Calculated properties

| Crystal | Symmetry | Case | Functional | Remark | Result |
|---|---|---|---|---|---|
| tetragonal AuAgZr4Hf2 | P4/mmm | - | r2SCAN+rVV10 | - | density of states within about 0.4 eV of the Fermi energy 0.825 states/eV per atom |
| tetragonal InAlLa2Ca4O2 | I4/mmm | - | TM | - | density of states within about 0.4 eV of the Fermi energy 0.321 states/eV per atom |
| Pb5Se6 | R-3m | - | vdW-DF2 | - | density of states within about 0.4 eV of the Fermi energy 0.708 states/eV per atom |
| monoclinic AuAgPt3 | Cm | chemically ordered, R3m | DFT-r2SCAN | - | density of states within about 0.4 eV of the Fermi energy 0.836 states/eV per atom; relative energy E_rel (reference: Cm ordering) 13.63 meV atom⁻¹ |
| monoclinic InCdTi10 | C2/m | -3% [100] uniaxial strain | r2SCAN+rVV10 | - | density of states within about 0.4 eV of the Fermi energy 1.232 states/eV per atom |
| TaW4Si10 | I4/mmm | Ge substituting for Si (site 5 of 5), 5% Ge | DFT-PBEsol | - | density of states within about 0.4 eV of the Fermi energy 0.185 states/eV per atom |
| Mn2CoAl2B2 | Cmmm | Fe substituting for Co, 1 in 5 | DFT-PBEsol | - | density of states within about 0.4 eV of the Fermi energy 0.544 states/eV per atom; spin polarization near the Fermi level 13.48 %; total magnetic moment per cell 3.786 μ_B; highest spin moment of any atom 0.348 μ_B |
| tetragonal AgCoHf4 | P4/mmm | Au_Ag center, substitution level 1/4 | DFT-PBEsol | - | density of states within about 0.4 eV of the Fermi energy 0.748 states/eV per atom; total magnetic moment per cell 0.000 μ_B; highest spin moment of any atom 0.000 μ_B; spin polarization near the Fermi level -6.01 % |
| orthorhombic FeMnSi8 | Cmmm | - | AM05 | - | density of states within about 0.4 eV of the Fermi energy 0.483 states/eV per atom; highest spin moment of any atom 0.001 μ_B |
| tetragonal NiCu3Ti12 | I4/mmm | - | DFT (LDA) | - | density of states within about 0.4 eV of the Fermi energy 1.099 states/eV per atom |
| cubic Pt3NiRu4P4 | P-43m | - | HSEsol | doubtful | density of states within about 0.4 eV of the Fermi energy 0.355 states/eV per atom |
| monoclinic Co4NbTi | C2/m | Vac_Nb^{0} center, 36 atoms/cell | DFT-HSE06 | - | density of states within about 0.4 eV of the Fermi energy 0.851 states/eV per atom |